| Compound | Space group | Method | Remark | Result |
|---|---|---|---|---|
| B4 Ce1 Cl1 H2 O8 | Cc | r2SCAN+U and HSE06 | signs depend on the cell's orientation | piezoelectric strain coefficient (d11) 0.7 pC/N; piezoelectric strain coefficient (d12) -0.2 pC/N; piezoelectric strain coefficient (d13) -1.6 pC/N; piezoelectric strain coefficient (d15) 3.9 pC/N; piezoelectric strain coefficient (d24) 0.2 pC/N; piezoelectric strain coefficient (d26) 0.0 pC/N |
| Bi1 In1 Pd2 Zr2 | I-42d | DFT-r2SCAN | signs depend on the cell's orientation | piezoelectric strain coefficient (d14) 0.3 pC/N; piezoelectric strain coefficient (d36) 0.7 pC/N |
| SrLaInO4 | Pca21 | DFT-r2SCAN | signs depend on the cell's orientation | piezoelectric strain coefficient (d15) -1.7 pC/N; piezoelectric strain coefficient (d24) 0.2 pC/N; piezoelectric strain coefficient (d31) -4.0 pC/N; piezoelectric strain coefficient (d32) 1.3 pC/N; piezoelectric strain coefficient (d33) 1.1 pC/N |
| B3AsO6 | C2 | DFT-r2SCAN | signs depend on the cell's orientation | piezoelectric strain coefficient (d34) -40.5 pC/N; piezoelectric strain coefficient (d36) 0.7 pC/N |